Crystal	Symmetry	Case	Theory	Result
AlRhF6	R-3	-	r2SCAN	mean atomic volume 11.1 Å3/atom
rhombohedral VCo$_4$Ge$_2$	R-3m	-	r2SCAN	mean Bader basin volume V$_{Bader}$ of V 8.9 Å^3; mean Bader basin volume V$_{Bader}$ of Co 12.4 Å^3; mean Bader basin volume V$_{Bader}$ of Ge 14.4 Å^3
monoclinic Sr$_2$Sc$_3$InO$_8$	Cm	-	SevenNet-0 (machine-learned potential)	mean atomic volume 13.2 Å3/atom
Zr$_2$SnC MAX phase	P6$_3$/mmc	-	PBEsol	phonon resistivity ρ$_{ph}$ perpendicular to c at T = 300 K 14.87 μΩ·cm; c-axis resistivity due to electron-phonon scattering at 300 K 26.27 μΩ·cm; electron-phonon coupling constant λ 0.469; mean free path of electrons at 300 K 9.468 nm
triclinic Ag$_2$Al$_2$STe$_3$	P1	P1 order with 50% unlike pairs	PET-OMat-S (machine-learned potential)	relative energy E$_{rel}$ (reference: C2 ordering) 0.017 meV per atom
trigonal Sc$_6$O	P-31m	at 2 GPa	MACE-MPA-0 (machine-learned potential)	softest optical mode frequency at q = 0 (negative if unstable) 147.1 cm⁻¹
MnP2O6	C2/c	at 300 K	r2SCAN+U	third-order force as a percentage of the second-order force for classical thermal displacements 13; four-phonon percentage of the total scattering rate of heat-carrying phonons 18; percentage contribution of tunneling to thermal conductivity 10
2H-LiTaSe$_2$	-	-	PBEsol	formation energy -1.05 eV/atom